{"formula": "AuAlS2", "sg": "I-42d", "xc": "HSE06", "magnetic moment [μB per atom]": 0.00}
{"formula": "Li2MgSn", "sg": "Fm-3m, no. 225", "xc": "PBE", "magnetic moment [μB per atom]": 0.00}
{"formula": "TiNb2GeC2", "sg": "P6_3/mmc, no. 194", "xc": "r²SCAN", "magnetic moment [μB per atom]": 0.00}
{"formula": "La2CoVO6", "sg": "P2_1/c, no. 14", "xc": "PBE", "magnetic moment [μB per atom]": 0.20}
{"formula": "NaPd3Te2", "sg": "P6/mmm, no. 191", "xc": "r²SCAN+rVV10", "magnetic moment [μB per atom]": 0.00}
{"formula": "SrGaSbO", "sg": "P3m1, no. 156", "xc": "r²SCAN", "magnetic moment [μB per atom]": 0.00}
{"formula": "In2GaAlSe6", "sg": "Pm, no. 6", "xc": "r²SCAN+rVV10", "magnetic moment [μB per atom]": 0.00}
{"formula": "NaMn2F6", "sg": "Pmn2_1, no. 31", "xc": "r²SCAN", "magnetic moment [μB per atom]": 1.00}
{"formula": "ZrIrSn", "sg": "P-62m, no. 189", "xc": "r²SCAN+rVV10", "magnetic moment [μB per atom]": 0.00}
{"formula": "LiTmSn2", "sg": "P4/mmm", "xc": "r²SCAN", "remark": "4f moments left out", "magnetic moment [μB per atom]": 0.00}
{"formula": "Ba2Y2Pd3Au", "sg": "Pmm2, no. 25", "xc": "r²SCAN", "magnetic moment [μB per atom]": 0.00}
{"formula": "Gd2NiPd3Sn2", "sg": "Pn-3m, no. 224", "xc": "r²SCAN", "magnetic moment [μB per atom]": 0.00}
{"formula": "elpasolite Cs2NaLaI6", "xc": "PBE", "magnetic moment [μB per atom]": 0.00}
{"formula": "LaIrSi3", "sg": "I4mm, no. 107", "xc": "r²SCAN", "magnetic moment [μB per atom]": 0.00}
{"formula": "CaCo2B2", "sg": "Fddd, no. 70", "xc": "r²SCAN", "magnetic moment [μB per atom]": 0.00}
{"formula": "SrInGa", "sg": "P63/mmc", "xc": "r²SCAN", "magnetic moment [μB per atom]": 0.00}
{"formula": "SnClF3", "sg": "P4/nmm, no. 129", "xc": "r²SCAN+rVV10", "magnetic moment [μB per atom]": 0.00}
{"formula": "PtSnS", "sg": "Pca21", "xc": "vdW-DF3-opt2", "magnetic moment [μB per atom]": 0.00}
{"formula": "SiBiPo3", "sg": "R-3, no. 148", "xc": "r²SCAN+rVV10", "magnetic moment [μB per atom]": 0.00}
{"formula": "NaBi(IO3)4", "sg": "Cc", "xc": "r²SCAN+rVV10", "magnetic moment [μB per atom]": 0.00}
{"formula": "CsLuSe2", "sg": "P6_3/mmc, no. 194", "xc": "r²SCAN+rVV10", "magnetic moment [μB per atom]": 0.00}
{"formula": "Li2Pd", "sg": "Fm-3m", "xc": "optB86b-vdW", "magnetic moment [μB per atom]": 0.00}
{"formula": "LiPdH", "sg": "P4/mmm", "xc": "vdW-DF-cx", "magnetic moment [μB per atom]": 0.00}
{"formula": "RaB2C2", "sg": "P4/mbm, no. 127", "xc": "r²SCAN", "magnetic moment [μB per atom]": 0.00}
{"formula": "lithium osmate", "sg": "Im-3, no. 204", "xc": "r²SCAN", "magnetic moment [μB per atom]": 0.00}
{"formula": "RbTiSe2", "sg": "C2/c, no. 15", "xc": "r²SCAN", "remark": "the magnetic order is undecided", "magnetic moment [μB per atom]": 0.25}
{"formula": "RuCo3Ni", "sg": "R3m, no. 160", "xc": "r²SCAN+rVV10", "magnetic moment [μB per atom]": 1.32}
{"formula": "K2MgH2F2", "sg": "I4/mmm", "xc": "r²SCAN+rVV10", "magnetic moment [μB per atom]": 0.00}
{"formula": "MnPd2F6", "sg": "P2_1, no. 4", "xc": "r²SCAN+U", "magnetic moment [μB per atom]": 0.00}
{"formula": "Li7AlTa2O10", "sg": "P-1, no. 2", "xc": "r²SCAN", "magnetic moment [μB per atom]": 0.00}
{"formula": "Mg3GeS4", "sg": "R3m, no. 160", "xc": "HSE06", "magnetic moment [μB per atom]": 0.00}
{"formula": "Ho3FeAl3Si2", "sg": "P-62m, no. 189", "xc": "PBE", "remark": "4f moments left out", "magnetic moment [μB per atom]": 0.00}